{"compound": "AlZn2BaP3", "space_group": "P42/mmc", "method": "LAK", "volume of the conventional unit cell (Z = 2) [Å³]": 316.5}
{"compound": "SnMg3Si2N6", "space_group": "P31m", "method": "PBE", "volume of the conventional unit cell (12 atoms) [Å³]": 143.9}
{"compound": "GeSiC2", "space_group": "R3m", "method": "PET-OMat-S (machine-learned potential)", "volume of the conventional unit cell (hexagonal axes) [Å³]": 141.6, "number of formula units Z": 3}
{"compound": "RuLuSi", "space_group": "Pnma", "method": "r2SCAN", "volume of the conventional unit cell [Å³]": 204.0, "number of formula units Z": 4}
{"compound": "ZrPbSr2O6", "space_group": "P4/mmm", "method": "MACE-MPA-0+D3(BJ) (machine-learned potential)", "volume of the conventional unit cell [Å³]": 149.5, "number of formula units Z": 1}
{"compound": "Al2Li2SiS6", "space_group": "Cc", "method": "HSE06", "volume of the conventional unit cell [Å³]": 909.3, "number of atoms in the cell": 44}
{"compound": "Nb2Zr2C3", "space_group": "R-3m", "method": "r2SCAN", "volume of the conventional unit cell (hexagonal axes) [Å³]": 284.6, "number of formula units Z": 3, "volume per atom [Å³]": 13.55}
{"compound": "AgPt4Mg", "space_group": "F-43m", "method": "PET-OMat-S (machine-learned potential)", "volume of the conventional unit cell (Z = 4) [Å³]": 420.8, "volume per atom [Å³]": 17.54}